Simulation summary

PBEsol run on W2Ti2CN (I-4m2) finished: unit-cell volume = 147.1 Å³, number of atoms in the cell = 12
r2SCAN+rVV10 run on Hg3Zn2(PO4)2 (P21/c) finished: unit-cell volume (Z = 2) = 451.8 Å³
PBEsol+D3(BJ) run on CdMgSSe (Pmm2) finished: unit-cell volume = 97.97 Å³, number of formula units Z = 1
r²SCAN run on Cu2Ag4Au2Al (Cm) finished: unit-cell volume (18 atoms) = 284.3 Å³, volume per atom = 15.79 Å³
PBEsol run on ZnIr2Co (P4mm) finished: unit-cell volume = 51.72 Å³, number of formula units Z = 1
AM05 run on ScCuS2 (I-42d) finished: unit-cell volume = 327.0 Å³, number of formula units Z = 4
PET-MAD-S 1.6 (machine-learned potential) run on Zr2Al4C5 (R-3m) finished: unit-cell volume (hexagonal axes) = 397.9 Å³, number of atoms in the cell = 33, volume per atom = 12.06 Å³
r²SCAN run on Ni4Pd (I4/m) finished: unit-cell volume = 115.0 Å³, number of formula units Z = 2
PBEsol run on Nb2RbCsN4 (F-43m) finished: unit-cell volume = 692.2 Å³, number of formula units Z = 4, volume per atom = 21.63 Å³
rev-vdW-DF2 run on Ge2Te3Br4 (P-3m1) finished: unit-cell volume = 282.8 Å³, number of atoms in the cell = 9, volume per atom = 31.42 Å³
r²SCAN run on CaB2F8 (P21/c) finished: unit-cell volume = 541.6 Å³, number of formula units Z = 4
PBE run on Zr3HfLa4O14 (R-3m) finished: unit-cell volume (hexagonal axes) = 958.3 Å³, number of atoms in the cell = 66, volume per atom = 14.52 Å³
r²SCAN run on Li2HfSe2S (Immm) finished: unit-cell volume (12 atoms) = 233.6 Å³
r²SCAN run on Ti7Rh10Ga3 (P4/mmm) finished: unit-cell volume (Z = 1) = 286.0 Å³
PBEsol run on PtRuP (F-43m) finished: unit-cell volume (Z = 4) = 170.8 Å³
TPSS run on InBAsP (Pmm2) finished: unit-cell volume = 76.58 Å³, number of atoms in the cell = 4
r²SCAN run on Ba2AsO4Cl (Pbcm) finished: unit-cell volume (32 atoms) = 657.9 Å³
SevenNet-0 (machine-learned potential) run on θ-Al2O3 (C2/m) finished: unit-cell volume (20 atoms) = 192.9 Å³
PBE run on half-Heusler BiPtLa finished: unit-cell volume (12 atoms) = 338.3 Å³
Stillinger-Weber (force field) run on Zn2SSe (P3m1) finished: unit-cell volume = 255.5 Å³, number of formula units Z = 3, volume per atom = 21.29 Å³
r2SCAN+rVV10 run on KFeO4Te (P3) finished: unit-cell volume = 103.7 Å³, number of atoms in the cell = 7
r2SCAN+U run on VPuLiF6 (P-31c) finished: unit-cell volume = 242.3 Å³, number of atoms in the cell = 18
PBE run on bct Si (I4/mmm) finished: unit-cell volume = 172.6 Å³, number of atoms in the cell = 8, volume per atom = 21.58 Å³
r²SCAN run on Y3Ni4Sn4 (Immm) finished: unit-cell volume = 453.0 Å³, number of atoms in the cell = 22
PET-OMat-S (machine-learned potential) run on OsAsSe (P21/c) finished: unit-cell volume = 218.9 Å³, number of formula units Z = 4
PET-MAD (a learned potential that was trained on r2SCAN), at its own relaxed structure and not DFT's run on CsOH (Cmc21) finished: unit-cell volume (Z = 4) = 220.0 Å³, volume per atom = 18.33 Å³
EAM (force field) run on AlCuCo (F-43m) finished: unit-cell volume (Z = 4) = 184.1 Å³
r²SCAN run on NbTaNa2O6 (R3) finished: unit-cell volume (hexagonal axes) = 356.7 Å³, number of atoms in the cell = 30, volume per atom = 11.89 Å³
HSE06 run on NbCaO4 (P21/c) finished: unit-cell volume (24 atoms) = 302.2 Å³, volume per atom = 12.59 Å³
AM05 run on FeAuK2H6 (P4/mmm) finished: unit-cell volume (Z = 1) = 119.7 Å³, volume per atom = 11.97 Å³
r²SCAN run on CuNi3N (Pm-3m) finished: unit-cell volume = 50.70 Å³, number of formula units Z = 1, volume per atom = 10.14 Å³
HSE06 run on Al2Ga3PAs4 (R3m) finished: unit-cell volume (hexagonal axes) = 672.6 Å³, number of formula units Z = 3, volume per atom = 22.42 Å³